{"formula": "BaFe₂C₂", "sg": "I4/mmm, tetragonal", "case": "aluminum atom occupying an iron lattice site (AlFe), substituted fraction x = 1/10", "xc": "DFT-PBEsol", "density of electronic states g(E) within roughly 0.4 eV on either side of the Fermi level [states/eV per atom]": 0.614}
{"formula": "V₂NbMoTe₈", "sg": "Pmm2, orthorhombic", "xc": "DFT-HSE06", "density of electronic states g(E) within roughly 0.4 eV on either side of the Fermi level [states/eV per atom]": 0.208, "spin polarisation in the vicinity of the Fermi level [%]": 12.59, "highest spin moment of any atom [μ_B]": 1.658}
{"formula": "YZrSb", "sg": "I4/mmm, tetragonal", "case": "neutral zirconium vacancy (VZr), 30-atom supercell", "xc": "DFT-HSE06", "density of electronic states g(E) within roughly 0.4 eV on either side of the Fermi level [states/eV per atom]": 0.764}
{"formula": "HfCoSi", "sg": "Pnma, orthorhombic", "case": "neutral interstitial silicon (Siᵢ), 24-atom supercell", "xc": "DFT-HSE06", "density of electronic states g(E) within roughly 0.4 eV on either side of the Fermi level [states/eV per atom]": 0.254}
{"formula": "WRuIr₂O₈", "sg": "Cmm2, orthorhombic", "case": "neutral oxygen vacancy (VO) (site 2 of 4), 24-atom supercell", "xc": "DFT (LDA)", "density of electronic states g(E) within roughly 0.4 eV on either side of the Fermi level [states/eV per atom]": 0.520}
{"formula": "Fe₉Al₃O₂", "sg": "P3̄m1, trigonal", "xc": "BEEF-vdW", "density of electronic states g(E) within roughly 0.4 eV on either side of the Fermi level [states/eV per atom]": 0.968, "spin polarisation in the vicinity of the Fermi level [%]": -42.65, "highest spin moment of any atom [μ_B]": 2.125}
{"formula": "PtNiSi", "sg": "P4/nmm, tetragonal", "case": "indium atom occupying a silicon lattice site (InSi), substituted fraction x = 1/8", "xc": "optB88-vdW", "density of electronic states g(E) within roughly 0.4 eV on either side of the Fermi level [states/eV per atom]": 0.198}
{"formula": "Ta₂MnVPt₄", "sg": "Cmmm, orthorhombic", "xc": "rev-vdW-DF2", "density of electronic states g(E) within roughly 0.4 eV on either side of the Fermi level [states/eV per atom]": 0.752, "spin polarisation in the vicinity of the Fermi level [%]": -0.56, "highest spin moment of any atom [μ_B]": 2.731}
{"formula": "Pd₆CuIn₅", "sg": "C2/m, monoclinic", "xc": "r2SCAN+SOC", "density of electronic states g(E) within roughly 0.4 eV on either side of the Fermi level [states/eV per atom]": 0.360}
{"formula": "HfTa₂Nb₂C₅", "sg": "C2/m, monoclinic", "case": "germanium atom occupying a carbon lattice site (GeC) (next to 1 Hf, 2 Nb and 3 Ta), substituted fraction x = 1/15", "xc": "DFT-r2SCAN", "density of electronic states g(E) within roughly 0.4 eV on either side of the Fermi level [states/eV per atom]": 0.312}
{"formula": "MoAu₂", "sg": "Cmcm, orthorhombic", "xc": "DFT-PBEsol", "density of electronic states g(E) within roughly 0.4 eV on either side of the Fermi level [states/eV per atom]": 0.825}
{"formula": "PtPdNi₄", "sg": "F4̄3m, cubic", "case": "neutral interstitial hydrogen atom (Hᵢ), 24-atom supercell", "xc": "r2SCAN+rVV10", "density of electronic states g(E) within roughly 0.4 eV on either side of the Fermi level [states/eV per atom]": 1.274, "spin polarisation in the vicinity of the Fermi level [%]": -71.98, "total magnetic moment per cell [μ_B]": 12.46, "highest spin moment of any atom [μ_B]": 0.780}
{"formula": "Ag7Ni2Sn2Sb", "sg": "P-3m1", "case": "at 12 GPa", "xc": "SCAN", "density of electronic states g(E) within roughly 0.4 eV on either side of the Fermi level [states/eV per atom]": 0.319}
{"formula": "Sn₃Si₄C₃", "sg": "P1, triclinic", "case": "neutral silicon vacancy (VSi) (site 3 of 4), 30-atom supercell", "xc": "DFT-r2SCAN", "remark": "doubtful: a label or description may not fit the structure that was computed", "density of electronic states g(E) within roughly 0.4 eV on either side of the Fermi level [states/eV per atom]": 0.197}
{"formula": "SrAg2IrF8", "sg": "P2/m", "xc": "DFT (LDA)", "density of electronic states g(E) within roughly 0.4 eV on either side of the Fermi level [states/eV per atom]": 0.542}
{"formula": "InSbTe₂", "sg": "P4/mmm, tetragonal", "xc": "DFT-r2SCAN", "remark": "doubtful: the average over energy may be far from the value at the Fermi level itself, and can even change the other way", "density of electronic states g(E) within roughly 0.4 eV on either side of the Fermi level [states/eV per atom]": 0.374}
{"formula": "Ti₅MoCu₂", "sg": "I4/mmm, tetragonal", "case": "neutral titanium-on-molybdenum antisite (TiMo), 32-atom supercell", "xc": "HISS", "density of electronic states g(E) within roughly 0.4 eV on either side of the Fermi level [states/eV per atom]": 0.882}
{"formula": "Ta₂TiWCo₈", "sg": "P4̄m2, tetragonal", "case": "under an applied pressure of 6 GPa", "xc": "LAK", "remark": "doubtful", "density of electronic states g(E) within roughly 0.4 eV on either side of the Fermi level [states/eV per atom]": 0.883, "spin polarisation in the vicinity of the Fermi level [%]": -3.99, "highest spin moment of any atom [μ_B]": 1.674}
{"formula": "LaRh₂Si₂N", "sg": "I4/mmm, tetragonal", "xc": "SCAN", "density of electronic states g(E) within roughly 0.4 eV on either side of the Fermi level [states/eV per atom]": 0.359}
{"formula": "Ag₆ZnSn₂", "sg": "Immm, orthorhombic", "xc": "DFT (LDA)", "density of electronic states g(E) within roughly 0.4 eV on either side of the Fermi level [states/eV per atom]": 0.332}
{"formula": "PtZn₇", "sg": "Fm3̄m, cubic", "case": "neutral interstitial carbon atom (Cᵢ), 32-atom supercell", "xc": "DFT-r2SCAN", "density of electronic states g(E) within roughly 0.4 eV on either side of the Fermi level [states/eV per atom]": 0.269}
{"formula": "Nb₂BAs", "sg": "P6₃/mmc, hexagonal", "case": "antimony atom occupying an arsenic lattice site (SbAs), substituted fraction x = 1/8", "xc": "optB88-vdW", "density of electronic states g(E) within roughly 0.4 eV on either side of the Fermi level [states/eV per atom]": 0.320}
{"formula": "RuPtAl2", "sg": "P4/mmm", "case": "neutral Pt-on-Al antisite, 32-atom cell", "xc": "DFT-r2SCAN", "density of electronic states g(E) within roughly 0.4 eV on either side of the Fermi level [states/eV per atom]": 0.224}
{"formula": "ZnPbGeO₄", "sg": "Pmc2₁, orthorhombic", "xc": "DFT (LDA)", "density of electronic states g(E) within roughly 0.4 eV on either side of the Fermi level [states/eV per atom]": 0.173}